Computed values

According to DFT-r2SCAN, TiAl3-type Ga3Nb has a median phonon energy weighted by contribution to the resistivity at 77 K of 18 meV. At the DFT-r2SCAN level, Al4NiY in Cmcm, #63 shows a median phonon energy weighted by contribution to the resistivity at 77 K of 16 meV.